Simulation summary

According to r2SCAN meta-GGA, Sc2Ti3CN4 (space group I4/mmm) has a magnetic moment per formula unit of 0.00 μB. At the DFT (PBE) level, ScF3 (space group Fd-3m) shows a magnetic moment per formula unit of 0.00 μB. At the r2SCAN meta-GGA level, CaCr3Mn4O12 (space group Im-3) (remark: another spin order may be lower) shows a magnetic moment per formula unit of 24.0 μB. At the DFT (PBE) level, EuPtSi (space group P213) shows a magnetic moment per formula unit of 6.91 μB. According to HSE06 hybrid DFT, Zr5Fe4Rh (space group P4/mmm) has a magnetic moment per formula unit of 3.39 μB. At the r2SCAN meta-GGA level, NiPt (space group P2/m) shows a magnetic moment per formula unit of 1.18 μB. At the r2SCAN+U level, Li3Co5O10 (space group C2/c) shows a magnetic moment per formula unit of 0.00 μB. According to r2SCAN+D4, SbF3 (space group Ama2) has a magnetic moment per formula unit of 0.00 μB.